{"formula": "K2CdGe2F12", "sg": "P-4", "xc": "DFT (r2SCAN)", "magnetic moment per formula unit [μB]": 0.00}
{"formula": "LiCr(PO4)(OH)", "sg": "P-1", "xc": "r2SCAN+U", "magnetic moment per formula unit [μB]": 3.00}
{"formula": "CrSeI", "sg": "F-43m", "xc": "DFT (r2SCAN)", "magnetic moment per formula unit [μB]": 3.0}
{"formula": "WReCo2Si2", "sg": "Imm2", "xc": "DFT (r2SCAN)", "magnetic moment per formula unit [μB]": 0.00}
{"formula": "Hf2VAu", "sg": "Pmma", "xc": "DFT (r2SCAN)", "magnetic moment per formula unit [μB]": 0.00}
{"formula": "CaScPd2", "sg": "P4/mmm", "xc": "DFT (r2SCAN)", "magnetic moment per formula unit [μB]": 0.00}
{"formula": "NpAsSe", "sg": "P4/nmm", "xc": "DFT (r2SCAN)", "remark": "another spin order may be lower", "magnetic moment per formula unit [μB]": 3.74}
{"formula": "AuCrTe2", "sg": "Cm", "xc": "hybrid DFT (HSE06)", "remark": "not the ground state", "magnetic moment per formula unit [μB]": 0.00}
{"formula": "Hf27P16", "sg": "Immm", "xc": "DFT (r2SCAN)", "magnetic moment per formula unit [μB]": 0.77}
{"formula": "Pr2Fe2O3Se2", "sg": "I4/mmm", "xc": "HISS", "remark": "other calculations of this phase find no net moment", "magnetic moment per formula unit [μB]": 12.00}
{"formula": "MoOCl2", "sg": "C2/m", "xc": "r2SCAN+U+rVV10", "remark": "in its own antiferromagnetic order", "magnetic moment per formula unit [μB]": 0.00}
{"formula": "TaCrIr6", "sg": "P4/mmm", "xc": "DFT (r2SCAN)", "remark": "another spin order may be lower", "magnetic moment per formula unit [μB]": 1.60}
{"formula": "Nb3W3Co6Cu", "sg": "Cm", "xc": "DFT (PBEsol)", "magnetic moment per formula unit [μB]": 0.12}
{"formula": "CrTeCl", "sg": "Pmmn", "xc": "r2SCAN+rVV10", "remark": "the magnetic order is undecided", "magnetic moment per formula unit [μB]": 3.1}
{"formula": "Ca2TiCrO6", "sg": "P4/mmm", "xc": "SCAN", "remark": "another spin order may be lower", "magnetic moment per formula unit [μB]": 2.0}
{"formula": "Eu3TlAs3", "sg": "Pnma", "xc": "PBE+U", "remark": "another spin order may be lower", "magnetic moment per formula unit [μB]": 20.98}